Computed values

When FePt₃Ga (C2/c) is calculated with r2SCAN meta-GGA, the unit-cell volume is 291.9 Å³, the number of formula units Z is 4 and the volume per atom is 14.60 Å³.

When WP (P-6m2) is calculated with DFT (PBEsol), the unit-cell volume is 28.60 Å³ and the number of atoms in the cell is 2.

We ran HSE06 hybrid DFT on LuAlO₃ (Pm-3m) and found that its unit-cell volume is 48.83 Å³, its number of atoms in the cell is 5 and its volume per atom is 9.765 Å³.

When IrCu6 (R-3m) is calculated with r2SCAN meta-GGA, the unit-cell volume (hexagonal axes, Z = 3) is 252.4 Å³ and the volume per atom is 12.02 Å³.

When HfZrTiTe₅S (P1) is calculated with HSE06+D3(BJ), the unit-cell volume is 235.7 Å³ and the number of formula units Z is 1.

When CrFeSi₂ (Fm-3m) is calculated with DFT (PBEsol), the unit-cell volume (Z = 4) is 174.4 Å³.

When TiRhP (F-43m) is calculated with DFT (PBEsol), the unit-cell volume is 184.4 Å³ and the number of atoms in the cell is 12.

When Sr₅Zn₄ (C2/m) is calculated with r2SCAN meta-GGA, the unit-cell volume is 617.9 Å³ and the number of formula units Z is 2.

We ran vdW-DF3-opt1 on Hf₂CGe (R3m) and found that its unit-cell volume (hexagonal axes, Z = 3) is 187.5 Å³.

We ran r2SCAN+rVV10 on Bi₂IrO₇ (P2₁/c) and found that its unit-cell volume is 1062 Å³ and its number of atoms in the cell is 80.

We ran PET-MAD-S 1.6 (machine-learned potential) on ordered Ba₀.₅Ca₀.₅Te (R3m) and found that its unit-cell volume (hexagonal axes, 12 atoms) is 453.4 Å³.

When CaAu2Ge2 (I4/mmm) is calculated with HSE06 hybrid DFT, the unit-cell volume is 205.3 Å³ and the number of formula units Z is 2.

We ran GFN1-xTB (tight binding) on Ag₉Au (Pmmm) and found that its unit-cell volume is 190.2 Å³, its number of atoms in the cell is 10 and its volume per atom is 19.02 Å³.

When RhSn (P213) is calculated with BEEF-vdW, the unit-cell volume is 142.9 Å³, the number of atoms in the cell is 8 and the volume per atom is 17.86 Å³.

We ran DFT (PBE) on NaYBi (I4/mmm) and found that its unit-cell volume (Z = 4) is 354.5 Å³.

When VS₂ (Cmce) is calculated with r2SCAN+D3(BJ) (remark: doubtful), the unit-cell volume (Z = 8) is 418.2 Å³.